cubic CaLaCuGa [F-43m] | HSEsol | cell volume (Z = 4): 387.1 Å³
Ga3PAs2 [Imm2] | PET-OMat-S (machine-learned potential) | cell volume (Z = 2): 273.4 Å³
tetragonal BeCu2SiTe4 [I-42m] | r²SCAN | cell volume: 401.7 Å³ | number of atoms in the cell: 16
CuAg2C3N3SeS2 [Cm] | PBEsol | cell volume (24 atoms): 496.9 Å³
monoclinic La6Bi3PTe2 [C2/m] | HSE12 | cell volume (Z = 2): 815.1 Å³ | volume per atom: 33.96 Å³
TaNbC2 [P-6] | PBEsol | cell volume (12 atoms): 143.2 Å³
orthorhombic NbGaSi [Cmcm] | rev-vdW-DF2 | cell volume: 186.4 Å³ | number of formula units Z: 4
monoclinic Co2Pt3Ni [C2/m] | EAM (force field) | cell volume: 153.9 Å³ | number of formula units Z: 2
orthorhombic Pt2SiGe [Pmc2_1] | OFR2 | cell volume: 125.2 Å³ | number of formula units Z: 2 | volume per atom: 15.65 Å³
monoclinic In2S3 [Cc] | TPSS | cell volume: 551.9 Å³ | number of formula units Z: 4 | volume per atom: 27.60 Å³
trigonal InGa3As4 [P3m1] | PBEsol | cell volume (8 atoms): 192.5 Å³
tetragonal MnFe [P4/mmm] | PBE | cell volume (Z = 1): 22.10 Å³
Nb3Ir [Pm-3n] | vdW-DF-cx | cell volume: 134.1 Å³ | number of atoms in the cell: 8 | volume per atom: 16.76 Å³
monoclinic YAgSeS [Cm] | LDA | cell volume: 362.9 Å³ | number of formula units Z: 4
monoclinic AgNCO [P2_1/m] | HSE06+D3 | cell volume: 127.7 Å³ | number of formula units Z: 2
zinc-blende AlAs [F-43m] | PET-MAD-S 1.6+D3(BJ) (machine-learned potential) | cell volume: 180.7 Å³ | number of atoms in the cell: 8 | volume per atom: 22.58 Å³
cubic CdPd2Cu [Fm-3m] | HSE06 | cell volume (16 atoms): 245.7 Å³
NaH [Fm-3m] | PET-MAD-S 1.6+D3(BJ) (machine-learned potential) | cell volume (Z = 4): 104.9 Å³
tetragonal Ba2ZrTiO6 [P4mm] | MACE-MPA-0 (machine-learned potential) | cell volume: 144.7 Å³ | number of formula units Z: 1
orthorhombic Sn2GeSiO8 [Cmm2] | SevenNet-l3i5 (machine-learned potential) | cell volume: 255.6 Å³ | number of formula units Z: 2
rhombohedral CuAs2Cl [R3m] | r²SCAN | cell volume (hexagonal axes, Z = 3): 267.6 Å³
WMoGe4 [C2/m] | PBEsol | cell volume (12 atoms): 178.5 Å³ | volume per atom: 14.87 Å³
Ni7Ir2Cu2 [P-1] | r²SCAN | cell volume: 126.6 Å³ | number of atoms in the cell: 11
rhombohedral InGa6P7 [R3m] | GFN1-xTB (tight binding) | cell volume (hexagonal axes): 958.6 Å³ | number of atoms in the cell: 42 | volume per atom: 22.82 Å³